Computed values

[r2SCAN meta-GGA] Ni₉Ru₂Cr in P4/mmm, No. 123: elastic constant C13 = 164.5 GPa, elastic constant C33 = 286.7 GPa, elastic constant C44 = 136.3 GPa, highest spin moment of any atom = 2.924 Bohr magnetons, polycrystalline Poisson's ratio ν (Hill average) = 0.292, vL (polycrystal) = 5.961 km s⁻¹
[r2SCAN meta-GGA] GaRu₂W in P4/mmm, No. 123: elastic constant C13 = 237.1 GPa, elastic constant C33 = 350.2 GPa, elastic constant C44 = 153.6 GPa, polycrystalline Poisson's ratio ν (Hill average) = 0.317, vL (polycrystal) = 5.647 km s⁻¹, S-wave velocity of the polycrystalline material = 2.921 km s⁻¹
[DFT (PBEsol)] Rb2La2SSe3 in P3m1: elastic constant C13 = 20.85 GPa, elastic constant C33 = 55.66 GPa, elastic constant C44 = 18.88 GPa, polycrystalline Poisson's ratio ν (Hill average) = 0.264, vL (polycrystal) = 3.659 km s⁻¹, S-wave velocity of the polycrystalline material = 2.072 km s⁻¹
[HSE06 hybrid DFT] Ga₂AgZr in P4/mmm, No. 123: elastic constant C13 = 76.72 GPa, elastic constant C33 = 176.3 GPa, elastic constant C44 = 65.73 GPa, polycrystalline Poisson's ratio ν (Hill average) = 0.277, vL (polycrystal) = 4.841 km s⁻¹, S-wave velocity of the polycrystalline material = 2.689 km s⁻¹
[HSE06 hybrid DFT] ScPtAg2 in P4/mmm: elastic constant C13 = 91.05 GPa, elastic constant C33 = 129.6 GPa, elastic constant C44 = 23.50 GPa, polycrystalline Poisson's ratio ν (Hill average) = 0.405, vL (polycrystal) = 3.691 km s⁻¹, S-wave velocity of the polycrystalline material = 1.477 km s⁻¹
[DFT (PBEsol)] GaFeCr₂N in P4/mmm, No. 123: elastic constant C13 = 131.1 GPa, elastic constant C33 = 451.9 GPa, elastic constant C44 = 116.4 GPa, highest spin moment of any atom = 1.265 Bohr magnetons, MAE (positive for easy axis) = 0.009 meV atom⁻¹, orbital magnetic moment μL of the most magnetic species = 0.061 Bohr magnetons
[DFT (PBEsol)] AlAg₂BS₄ in I4̄, No. 82: elastic constant C13 = 75.53 GPa, elastic constant C33 = 107.0 GPa, elastic constant C44 = 23.07 GPa, polycrystalline Poisson's ratio ν (Hill average) = 0.376, vL (polycrystal) = 5.237 km s⁻¹, S-wave velocity of the polycrystalline material = 2.337 km s⁻¹
[DFT-LDA] AlInPAs in P3m1, No. 156: elastic constant C13 = 37.91 GPa, elastic constant C33 = 148.6 GPa, elastic constant C44 = 29.30 GPa, polycrystalline Poisson's ratio ν (Hill average) = 0.285, empirical Vickers hardness estimate = 5.425 GPa, vL (polycrystal) = 5.231 km s⁻¹
[DFT (PBEsol)] InAuNi₂ in P4/mmm, No. 123: elastic constant C13 = 148.2 GPa, elastic constant C33 = 210.9 GPa, elastic constant C44 = 98.78 GPa, polycrystalline Poisson's ratio ν (Hill average) = 0.327, vL (polycrystal) = 4.567 km s⁻¹, S-wave velocity of the polycrystalline material = 2.317 km s⁻¹
[DFT-LDA] SnCaC₂O₆ in R3̄, No. 148: elastic constant C13 = 73.41 GPa, elastic constant C33 = 79.61 GPa, elastic constant C44 = 30.17 GPa, polycrystalline Poisson's ratio ν (Hill average) = 0.365, vL (polycrystal) = 5.721 km s⁻¹, S-wave velocity of the polycrystalline material = 2.636 km s⁻¹
[HSE06 hybrid DFT] AlPt₂La in R3̄m, No. 166: elastic constant C13 = 80.04 GPa, elastic constant C33 = 132.1 GPa, elastic constant C44 = 29.80 GPa, polycrystalline Poisson's ratio ν (Hill average) = 0.347, vL (polycrystal) = 3.771 km s⁻¹, S-wave velocity of the polycrystalline material = 1.827 km s⁻¹
[r2SCAN+D3(BJ)] Mo₃VS₇Se in P3m1, No. 156: elastic constant C13 = 10.41 GPa, elastic constant C33 = 52.26 GPa, elastic constant C44 = 15.30 GPa, highest spin moment of any atom = 0.955 Bohr magnetons, polycrystalline Poisson's ratio ν (Hill average) = 0.225